r2SCAN+U gives dicesium uranium hexachloride (Cs₂UCl₆) [P3̄m1, trigonal] a net magnetization of 0.22 μB per atom.
r2SCAN+U gives Ca₂MnGeO₆ [P2₁/c, monoclinic] a net magnetization of 0.30 μB per atom.
r2SCAN gives ErCoIn5 [P4/mmm] (remark: 4f moments left out) a net magnetization of 0.00 μB per atom.
r2SCAN predicts that the neodymium lutetium gallium oxide Nd₂LuGa₅O₁₂ [I4₁22, tetragonal] (remark: 4f moments left out) has a net magnetization of 0.00 μB per atom.
PBEsol gives the cobalt aluminum fluoride CoAlF₅ [Immm, orthorhombic] a net magnetization of 0.43 μB per atom.
rVV10 predicts that TaTi₂Fe₃Co₃Si₃ [Imm2, orthorhombic] has a net magnetization of 0.33 μB per atom.
r2SCAN+U+rVV10 gives the rubidium thallium chromium chloride RbTl₃Cr₂Cl₉ [P3̄m1, trigonal] a net magnetization of 0.47 μB per atom.
r2SCAN+rVV10 gives the barium platinum nitride Ba₆PtN [P3̄1m, trigonal] a net magnetization of 0.17 μB per atom.
r2SCAN+rVV10 gives Ag(BF₄)₂ [C2/m, monoclinic] a net magnetization of 0.00 μB per atom.
r2SCAN gives the tantalum silicide Ta₄Si₃ [Cmcm, orthorhombic] a net magnetization of 0.00 μB per atom.
r2SCAN+rVV10 gives the cesium lutetium uranium sulfide CsLuUS₅ [Cmcm, orthorhombic] a net magnetization of 0.00 μB per atom.
r2SCAN predicts that the Rh-Pt compound RhPt [I4₁/amd, tetragonal] has a net magnetization of 0.00 μB per atom.
r2SCAN gives MnCoFe6Pt2Ni6 [Cm] a net magnetization of 1.77 μB per atom.
PBEsol predicts that the calcium vanadium oxide Ca₂VO₄ [I4/mmm, tetragonal] (same cell size and shape as Sr₂VO₄) has a net magnetization of 0.12 μB per atom.
r2SCAN predicts that Li₂BaY₂ZrTe₅ [P3m1, trigonal] has a net magnetization of 0.00 μB per atom.
LDA gives NaLiTiCrSe4 [P2/m] (1 + 1 superlattice) a net magnetization of 0.49 μB per atom.
r2SCAN gives Ba₄GdSbO₈ [Cmmm, orthorhombic] a net magnetization of 0.50 μB per atom.
r2SCAN gives the Fe-Pt compound Fe₃Pt₂ [P4/mmm, tetragonal] a net magnetization of 2.00 μB per atom.
r2SCAN+U gives K3ThU2O9 [P3m1] a net magnetization of 0.07 μB per atom.
r2SCAN+rVV10 gives C₆H₁₃Cl₃CoN₂ [P2₁, monoclinic] a net magnetization of 0.12 μB per atom.
r2SCAN+rVV10 gives LaCu2Sb2O4S2 [I4/mmm] a net magnetization of 0.00 μB per atom.
r2SCAN gives Cs2PbPuO6 [C2/m] a net magnetization of 0.00 μB per atom.
r2SCAN predicts that the silver manganese indium sulfide AgMnInS₃ [P1, triclinic] (+2% biaxial (001) strain at constant perpendicular cell length) has a net magnetization of 0.00 μB per atom.
HSEsol gives the potassium bismuth copper chloride K₂₃Bi₈CuCl₄₈ [P1, triclinic] a net magnetization of 0.00 μB per atom.